DFT results

V3CrW2 [Amm2] by RPA@r2SCAN -> excess enthalpy over a mechanical mixture of I4/mmm V2W and I4/mmm Cr2W -61.67 meV/atom
orthorhombic PdNb3C [Cmcm] by r2SCAN -> ε″ (interband, 0.5 eV) 78, ε″ (interband, 0.75 eV) 64, ε″ (interband, 1 eV) 47, ε″ (interband, 1.25 eV) 41, ε″ (interband, 1.5 eV) 30, ε″ (interband, 2 eV) 26
hexagonal GaTa2Si [P6_3/mmc] by PBEsol -> volume per atom 17.1 Å³ per atom
Ti3VFe8 [R3m] by r2SCAN + SOC -> orbital moment of V for c-axis magnetisation -0.056 μ_B, vanadium orbital moment m_orb for S ∥ a -0.052 μ_B